{"compound": "Cs2Mn3S4", "space_group": "Ibam", "system": "at 300 K", "method": "r2SCAN+rVV10", "median free path (heat carriers) [nm]": 26, "median speed (heat carriers) [km/s]": 1.9, "median lifetime (heat carriers) [ps]": 13}
{"compound": "Be2Si2As3P", "space_group": "#5", "system": "beryllium vacancy defect", "method": "r2SCAN with HSE06 band edges", "remark": "further charges may be stable", "transition level above valence band (+2/0) [eV]": 0.10, "transition level below conduction band (+2/0) [eV]": 1.51, "transition level above valence band (0/-1) [eV]": 0.35, "transition level below conduction band (0/-1) [eV]": 1.26, "transition level above valence band (-1/-2) [eV]": 0.73, "transition level below conduction band (-1/-2) [eV]": 0.87}
{"compound": "intermetallic BaRhIn4", "space_group": "#51", "system": "indium interstitial migration, path: the easiest", "method": "r2SCAN on a learned potential's paths", "migration barrier [eV]": 0.13}
{"compound": "rubidium cerium tin sulfide Rb2CeSnS4", "space_group": "#10", "method": "HSE06", "calculated least direct gap [eV]": 0.91, "calculated band gap with spin-orbit coupling [eV]": 0.82, "calculated least direct gap with spin-orbit coupling [eV]": 0.82}
{"compound": "Na2TlTiBr6", "space_group": "P1", "method": "HSE06", "calculated band gap [eV]": 2.46}
{"compound": "Gd(OH)S", "space_group": "P21/m", "method": "r²SCAN", "field gradient Vzz (S) [×10²¹ V/m²]": -0.96, "field gradient's asymmetry (S)": 0.83, "quadrupole coupling size (S) [MHz]": 1.61, "highest NQR line (S) [MHz]": 0.895}
{"compound": "Hf2NbGa", "space_group": "P4/mmm", "method": "r²SCAN", "mean Bader basin volume (Hf) [Å³]": 17.0, "mean Bader basin volume (Nb) [Å³]": 21.1, "mean Bader basin volume (Ga) [Å³]": 21.4}
{"compound": "barium silver gold oxide Ba4AgAuO6", "space_group": "#63", "system": "barium vacancy defect, site 8e at 0.35 0 0, in the growth that favours it most", "method": "r2SCAN with HSE06 band edges", "remark": "further charges may be stable", "formation energy with Fermi level at valence band top (charge -1) [eV]": 3.37, "formation energy with Fermi level at valence band top (charge -2) [eV]": 4.01}
{"compound": "Zr4CN3", "space_group": "Pm-3m", "system": "(100) surface, slab: large", "method": "RPBE", "adsorption energy of H by RPBE [eV]": 0.02}
{"compound": "film of CaHBr(001) on Cu2ZnSnS4(001), lattice match 2", "method": "r2SCAN+rVV10", "work of separation [J/m²]": 0.358, "shortest distance across [Å]": 2.93, "interface dipole [eV]": -0.479}
{"compound": "tetragonal double perovskite Sr2GaSbO6", "system": "lithium-for-strontium substitution, in the growth that favours it most", "method": "r2SCAN with HSE06 band edges", "remark": "further charges may be stable", "formation energy with Fermi level in mid gap [eV]": 2.25}
{"compound": "Nb4AuC3", "space_group": "P63/mmc", "method": "r²SCAN", "calculated band gap with spin-orbit coupling [eV]": 0.00}